Calculated properties

Formula & Space group & Theory & Remark & Result \\
\hline
SnSi$_7$ (tin silicide) & R-3m, rhombohedral & GFN1-xTB (tight binding) & - & unit cell volume (hexagonal axes, 48 atoms) 1103 Å³ \\
Zr-In-Zn compound Zr$_2$InZn$_6$ & P6/mmm, hexagonal & PBEsol & - & unit cell volume 152.2 Å³; number of formula units Z 1 \\
Sn$_4$SSe$_3$ & Pmmm, orthorhombic & MACE-MPA-0 (machine-learned potential) & - & cell volume (8 atoms) 216.6 Å³ \\
CsCdInS$_3$ (cesium cadmium indium sulfide) & C2/c, monoclinic & r2SCAN+rVV10 & - & volume of the unit cell (96 atoms) 2813 Å³; volume per atom 29.30 Å³ \\
PbSi3Ge4 & P-4m2 & GFN1-xTB (tight binding) & - & cell volume 201.1 Å³; number of formula units Z 1 \\
Ca-Ti-Pd compound CaTiPd$_2$ & P4/mmm, tetragonal & r²SCAN & - & unit cell volume (Z = 1) 74.59 Å³; volume per atom 18.65 Å³ \\
Nb-Ti-Mo compound NbTiMo$_2$ & Fm-3m, cubic & PET-MAD-S 1.6 (machine-learned potential) & - & unit-cell volume 264.0 Å³; number of formula units Z 4 \\
VGeO$_4$ & I-4, tetragonal & MACE-MPA-0 (machine-learned potential) & doubtful: it relaxed to a cell whose proportions differ from the given one's by over 8% & unit cell volume 246.3 Å³; number of formula units Z 2; volume per atom 20.52 Å³ \\
KO$_3$ (potassium oxide) & I4/mcm, tetragonal & r²SCAN & - & cell volume (Z = 8) 524.2 Å³ \\
Fe-Co compound Fe$_5$Co$_3$ & R32, rhombohedral & r2SCAN+rVV10 & - & volume of the unit cell (hexagonal axes, Z = 3) 274.9 Å³ \\
CoZr$_7$Br$_6$ (cobalt zirconium bromide) & R-3, rhombohedral & r²SCAN & - & volume of the unit cell (hexagonal axes, Z = 6) 2135 Å³ \\
InGaMgS$_4$ (indium gallium magnesium sulfide) & R3m, rhombohedral & HSE06 & - & cell volume V (hexagonal axes) 452.5 Å³; number of atoms in the cell 21; volume per atom 21.55 Å³ \\